DFT results

ordered Si$_{0.5}$Ge$_{0.5}$ in Pm was studied in PBE, where its unit cell volume equals 353.0 Å³ and its number of atoms in the cell equals 16. Al in Fm$\bar{3}$m was studied in PBEsol, where its unit cell volume equals 64.73 Å³ and its number of atoms in the cell equals 4. Bi$_{7}$AsO$_{12}$ in Pm was studied in r2SCAN, where its unit cell volume equals 337.2 Å³ and its number of atoms in the cell equals 20. Within r2SCAN, Li$_{2}$InAsS$_{4}$ in I$\bar{4}$2m is found to have a unit cell volume of 350.1 Å³ and a number of formula units Z of 2. CdSnCl$_{6}$ in R$\bar{3}$ was studied in r2SCAN, where its unit cell volume (hexagonal axes, 24 atoms) equals 600.7 Å³. Within optB88-vdW, WZn$_{6}$ in Fm$\bar{3}$m is found to have a unit cell volume of 447.6 Å³, a number of formula units Z of 4 and a volume per atom of 15.98 Å³. Within PBEsol, ZnHgGe$_{2}$P$_{3}$As in P1 is found to have a unit cell volume (8 atoms) of 172.4 Å³. millerite (NiS) in R3m was studied in r2SCAN, where its unit cell volume (hexagonal axes, 18 atoms) equals 251.1 Å³. Within rev-vdW-DF2, PdIBr in P21/c is found to have a unit cell volume (Z = 4) of 343.9 Å³. Ge$_{4}$F$_{4}$I$_{3}$Br in Cm was studied in rVV10, where its unit cell volume equals 597.5 Å³ and its number of atoms in the cell equals 24. Within PBEsol, GeSi$_{11}$ in P3m1 is found to have a unit cell volume of 243.8 Å³, a number of formula units Z of 1 and a volume per atom of 20.32 Å³. Within PBE, ordered In$_{0.25}$Al$_{0.75}$N in P3m1 is found to have a unit cell volume of 95.22 Å³, a number of atoms in the cell of 8 and a volume per atom of 11.90 Å³.